DFT results

compound	symmetry	system	theory	remark	result
tetragonal Bi1 F1 Se2 Sr1	P4/nmm, tetragonal	(111) facet, half a layer of F termination above Se	r²SCAN+rVV10	-	mean tensile surface stress (τ11 + τ22)/2 0.2 N/m
monoclinic Cl6 Cr1 K2 Tl2	C2/m, monoclinic	-	r²SCAN+U+rVV10	-	saturation magnetic polarisation Js 0.14 T
cubic Mg6 Mn1 Se8	Fm3̄m, cubic	-	r²SCAN	-	one-dimensional r.m.s. amplitude of vibration of magnesium atoms at 298 K 0.106 Å; one-dimensional r.m.s. amplitude of vibration of manganese atoms at 298 K 0.085 Å; one-dimensional r.m.s. amplitude of vibration of selenium atoms at 298 K 0.090 Å
a-Zn₀.₄Sn₀.₂₃Al₀.₂₁In₀.₁₆O₁.₄₁₅	-	-	r²SCAN+rVV10	a learned potential made the glass	ρ 5.69 g/cm^3
monoclinic Cu2 Hf1 Se2 Te1	C2/m, monoclinic	-	r²SCAN shifted to the HSE06 gap	-	calculated optical absorption onset relative to Eg 0.47 eV; E_onset (direct absorption, α = 10/μm) 2.02 eV; optical absorption coefficient for vertical transitions at a wavelength of 589 nm 11 per μm; photovoltaic efficiency limit of a 0.5 μm film from direct optical transitions 17.0 %
orthorhombic Al2 Nb1	Cmmm, orthorhombic	-	r²SCAN	-	shear modulus G 88.2 GPa; Young modulus 218 GPa; Poisson's coefficient ν 0.23; mass density 5.05 g/cm^3; bulk modulus −V(∂P/∂V) 136 GPa; universal anisotropy 0.21
tetragonal Ge2 Pd4 Y1	P4₂/mnm, tetragonal	-	r²SCAN	-	K0 144 GPa
orthorhombic Ga1 In2 S1	Cmcm, orthorhombic	under biaxial strain of -3% in the (010) plane, other dimensions fixed	SCAN+rVV10	-	DOS within ~0.2 eV of EF 0.318 states/eV per atom